Simulation summary

Formula, Symmetry, Method, Plasma energy of the free electrons [eV]
Ho4Mn3RuSi4, P-4m2, "r²SCAN, from the optical spectrum", 1.75
Nb8V, I4/mmm, "r²SCAN, from the optical spectrum", 5.78
HfAg3, P4/mmm, "r²SCAN+D4, from the optical spectrum", 5.78
PrNdSb, I4/mmm, "r²SCAN, from the optical spectrum", 3.04